Calculated properties

formula  symmetry  case  functional  remark  result
SnMg23Ce6  Fm-3m, #225  -  r2SCAN meta-GGA  -  net spin moment 0.09 Bohr magnetons per atom
Co2PrGe2  I4/mmm, #139  -  r2SCAN meta-GGA  -  EFG Vzz (Co) -2.70 ×10²¹ V/m²; ηQ(Co) 0.95; Co NQCC (absolute value) 27.5 MHz; highest Co NQR frequency 5.31 MHz; EFG Vzz (Ge) 9.51 ×10²¹ V/m²; ηQ(Ge) 0.07
VTi2Si2  P4/mbm, #127  -  DFT-LDA  -  formation enthalpy -0.77 eV/atom
CdLiBO3  P-1, #2  -  r2SCAN meta-GGA  -  ratio of bulk modulus to shear modulus 2.50; compressional wave velocity 5.45 km/s; speed of sound (transverse waves) 2.79 km/s; average elastic wave velocity vm 3.12 km/s; θ_Debye 418 K; amorphous limit of the lattice thermal conductivity 1.2 W/mK
MnTlCs2Br6  Fm-3m, #225  -  r2SCAN+U+rVV10  -  Tl 6s projected DOS at the Fermi level (states/eV per Tl atom) 0.48; Tl 6p projected DOS at the Fermi level (states/eV per Tl atom) 0.023; Mn 3d projected DOS at the Fermi level (states/eV per Mn atom) 0.14; Br 4p projected DOS at the Fermi level (states/eV per Br atom) 0.15
Zn2Ba2Si3  Cmcm, #63  -  r2SCAN meta-GGA  -  NN Si–Si separation 2.36 Å; closest Zn–Si contact distance 2.53 Å; closest Ba–Zn contact distance 3.27 Å; closest Ba–Si contact distance 3.29 Å
InRh4Mg5  P4/mmm, #123  -  r2SCAN meta-GGA  -  shear modulus G 52.3 GPa; Young modulus 132 GPa; Poisson's ratio ν 0.26; theoretical density 6.68 g/cm³; incompressibility K 91.0 GPa; AU 0.63
glassy Ge-Se-Te (36 at.% Se and 21 at.% Te, balance Ge)  -  -  r2SCAN+rVV10  a learned potential made the glass; this method failed its lab check; its conductivities tend to be low  Allen-Feldman thermal conductivity at room temperature 0.166 W/mK; Dth at room temperature 0.122 mm²/s
La2S3  Pnma  La vacancy, site 4c at 0.14 0.25 0.2, in the growth that favours it most  r2SCAN+rVV10 with HSE06 band edges  further charges may be stable  charge-state +3 formation energy (EF at the VB maximum) 1.66 eV; charge-state +1 formation energy (EF at the VB maximum) 2.51 eV; charge-state 0 formation energy (EF at the VB maximum) 3.66 eV; charge-state -1 formation energy (EF at the VB maximum) 4.03 eV; charge-state -3 formation energy (EF at the VB maximum) 5.71 eV
CaIn2SnO6  R3  -  PET-OMat-S (machine-learned potential)  -  lowest q = 0 optical phonon frequency ν_opt (minus sign if imaginary) 124.9 cm⁻¹
KN3H  P1  -  DD-r2SCANH  -  excess of the smallest direct bandgap over the fundamental bandgap at the DD-r2SCANH level 0.11 eV
AlAg2BaTe4  I-42m, #121  -  r2SCAN+rVV10  -  Bader partial charge averaged over Ag sites 0.19 e; Bader partial charge averaged over Ba sites 1.42 e; Bader partial charge averaged over Al sites 2.00 e; Bader partial charge averaged over Te sites -0.95 e
HfTi4Ir  C2/m  -  r2SCAN meta-GGA  -  closest Ti–Ir contact distance 2.57 Å; NN Ti–Ti separation 2.69 Å; closest Hf–Ir contact distance 2.76 Å
Ga2InTi5  I4/mcm, #140  -  r2SCAN meta-GGA  -  number of electrons in occupied 4s states per Ga atom 1.2; DOS-weighted average of E − EF over occupied Ga 4s states -6.58 eV; number of electrons in occupied 4p states per Ga atom 2.6; DOS-weighted average of E − EF over occupied Ga 4p states -2.38 eV
ordered TlAuSe1.5S0.5  Amm2, #38  +2.4% uniaxial strain along [010]  r2SCAN meta-GGA  without LO-TO splitting  top zone-centre optical mode 307 cm⁻¹
MgFeP2O7  P-1  at 300 K  r2SCAN+U  -  median group velocity vg of the heat carriers in the most thermally resistive direction 1.7 km/s; median lifetime of heat-carrying phonons along the direction of lowest thermal conductivity 6.3 ps
InNb2Ta  Cmmm, #65  -  r2SCAN meta-GGA  -  Bader partial charge averaged over Ta sites 0.03 e; Bader partial charge averaged over Nb sites 0.21 e; Bader partial charge averaged over In sites -0.44 e
D0c AlPt3  -  -  PET-OMAD-S (machine-learned potential)  -  mean atomic volume 14.5 Å³ per atom
TiTe3  P2_1/m, #11  -  rVV10  -  mean atomic volume 28.4 Å³ per atom
Bi2Pt6As  C2/m, #12  -  r2SCAN meta-GGA  -  unscreened Drude plasma energy 3.63 eV; minimum unscreened plasma energy over polarizations 3.12 eV; solar absorptance of an opaque sample 39 %; daylight transmission at 10 nm thickness 17 %; spectral extent of optical hyperbolicity 0.00 eV; average imaginary part of the interband relative permittivity (800–2500 nm) 44
AlKS2  I-4m2, #119  -  rMGGAC  -  directionally averaged hole effective mass (harmonic mean) 1.222 m_0
Ir7Hf4Si6  Im-3m, #229  -  r2SCAN meta-GGA  -  shear modulus G 117 GPa; Young modulus 300 GPa; Poisson's ratio ν 0.29; theoretical density 14.3 g/cm³; incompressibility K 236 GPa; AU 0.09
Rh2La2Ca  P4/mbm, #127  -  r2SCAN meta-GGA  -  La NQCC (absolute value) 19.6 MHz; highest La NQR frequency 3.88 MHz; EFG Vzz (Rh) 2.44 ×10²¹ V/m²; ηQ(Rh) 0.06
ScBaSiF  P4/nmm, #129  -  r2SCAN meta-GGA  -  elastic stiffness constant C33 48.89 GPa; elastic stiffness constant C44 21.83 GPa; Poisson's ratio (Hill) 0.271; polycrystalline P-wave velocity 4.466 km/s; polycrystalline shear wave velocity 2.503 km/s; ΘD (elastic) 283.1 K
W0.371Mo0.629Se2  R3m, #160  random solid solution  r2SCAN+rVV10  -  mean atomic volume 20.7 Å³ per atom
FeOF  Pmn21  -  r2SCAN+U and HSE06  -  C11 304 GPa; C12 117 GPa; C13 125 GPa; C22 181 GPa; C23 125 GPa; C33 191 GPa
In4Pd15Zr  P4/mmm, #123  -  r2SCAN meta-GGA  -  number of electrons in occupied 5p states per In atom 1.9; DOS-weighted average of E − EF over occupied In 5p states -3.61 eV
FeZr3Si3  C2/m, #12  Ga_Si (next to 3 Fe), 1 in 18  GGA-PBEsol  -  substitutional energy 1.24 eV
Tl3AgU2S6  C2/m  -  r2SCAN+rVV10  -  Bader partial charge averaged over Tl sites 0.60 e; Bader partial charge averaged over Ag sites 0.49 e; Bader partial charge averaged over U sites 2.07 e; Bader partial charge averaged over S sites -1.07 e
ordered LaPd2Ge1.5Si0.5  P-4m2, #115  -  r2SCAN meta-GGA  -  CIE 1976 lightness 75; a* (CIELAB colour) 0.00; color parameter b* 7; C* (CIELAB color) 7
PtCoFeV  Pmmm, #47  -  PET-OMat-S (machine-learned potential)  -  lowest q = 0 optical phonon frequency ν_opt (minus sign if imaginary) 116.6 cm⁻¹
GaRu2La6  C2/m, #12  -  r2SCAN meta-GGA  -  C44 21.5 GPa; C55 17.4 GPa; C66 12.5 GPa; C15 1.2 GPa; C25 1.3 GPa; C35 2.5 GPa